Computed values

orthorhombic Al3GaPSb3 (Amm2) by SCAN+rVV10 => volume of the unit cell (16 atoms) 428.5 Å³, volume per atom 26.78 Å³
cubic titanium technetium antimonide (TiTcSb) (F-43m) by r2SCAN => conventional cell volume 237.1 Å³, number of formula units Z 4
cubic strontium fluoride (Fm-3m) by PBE+D3(BJ) => unit cell volume 198.8 Å³, number of atoms in the cell 12
monoclinic Ti-Mo-Ru-Co compound TiMoRu3Co3 (Pm) by SevenNet-l3i5 (machine-learned potential) => volume of the unit cell (8 atoms) 104.2 Å³
rhombohedral yttrium ruthenium telluride (Y2Ru2Te) (R-3m) by r2SCAN => cell volume (hexagonal axes) 366.4 Å³, number of formula units Z 3
orthorhombic SbB3N4 (Imm2) by PBE+D3(BJ) => unit cell volume 209.0 Å³, number of atoms in the cell 16, volume per atom 13.06 Å³
IrGe2 (Pnnm) by PET-OMat-S (machine-learned potential) => unit-cell volume (Z = 2) 105.5 Å³
GaMoO4F (P4/nmm) by SOGGA => volume of the unit cell (Z = 2) 182.9 Å³
tetragonal Ta-Ni compound TaNi4 (I4/m) by PBE => unit cell volume 121.2 Å³, number of formula units Z 2
Gd3Mg3CuAl2 (P-62m) by r2SCAN => volume of the conventional unit cell (9 atoms) 210.2 Å³, volume per atom 23.35 Å³
orthorhombic Zr-Zn-In compound Zr2ZnIn (Pmmm) by r2SCAN => unit-cell volume 80.70 Å³, number of atoms in the cell 4
orthorhombic barium strontium zirconium oxide (BaSrZr2O6) (Imm2) by PBEsol => cell volume 283.5 Å³, number of formula units Z 2
tetragonal In2SbAs (P-4m2) by PET-MAD-S 1.6 (machine-learned potential) => unit cell volume 252.4 Å³, number of formula units Z 2
ScTi4TaGa8 (C2/m) by PBE => unit cell volume 463.9 Å³, number of atoms in the cell 28, volume per atom 16.57 Å³
Zr3Co2PdAl3 (P-62m) by r²SCAN-L => unit cell volume 146.9 Å³, number of atoms in the cell 9, volume per atom 16.32 Å³
tetragonal rubidium potassium gold oxide (RbK2AuO) (P4/mmm) by PBEsol => unit-cell volume (5 atoms) 147.1 Å³